Computed values

SevenNet-0 (machine-learned potential) predicts that BaCaZr₂O₆ (space group P4/mmm) has a unit cell volume (10 atoms) of 149.2 Å³ and a volume per atom of 14.92 Å³.

r²SCAN predicts that Sm3AuO6 (space group P-1) has a volume of the conventional unit cell (10 atoms) of 145.0 Å³.

r²SCAN gives indium(II) sulfide (InS) (space group Cmcm) a unit cell volume of 179.9 Å³, a number of formula units Z of 4 and a volume per atom of 22.48 Å³.

r²SCAN gives Ba3LaTl4 (space group P4/mmm) a volume of the conventional unit cell of 293.9 Å³ and a number of formula units Z of 1.

r2SCAN+rVV10 predicts that YSc2In3N6 (space group P-3m1) has a volume of the conventional unit cell of 149.3 Å³ and a number of atoms in the cell of 12.

GGA-PBEsol gives KAu₃S₂ (space group R3̄m) a cell volume V (hexagonal axes, 18 atoms) of 378.1 Å³.

GGA-PBEsol predicts that ZrBeSi (space group P6₃/mmc) has a volume of the conventional unit cell (Z = 2) of 85.56 Å³.

GGA-PBEsol gives W₄SiC₂P (space group P6̄m2) a unit cell volume of 100.7 Å³ and a number of formula units Z of 1.

r2SCAN+U+rVV10 gives GaV2Cl6 (space group C2/m) a cell volume V (Z = 2) of 403.9 Å³.

GGA-PBEsol predicts that Hf₃RhCo₂ (space group P4/mmm) has a conventional cell volume of 93.98 Å³, a number of atoms in the cell of 6 and a volume per atom of 15.66 Å³.

GGA-PBEsol gives Cd4MgS4Se (space group R3m) a volume of the conventional unit cell (hexagonal axes) of 747.6 Å³ and a number of formula units Z of 3.

GGA-PBEsol predicts that Hg₂Mg₄Se₅Te (space group P3m1) has a cell volume of 336.6 Å³, a number of atoms in the cell of 12 and a volume per atom of 28.05 Å³.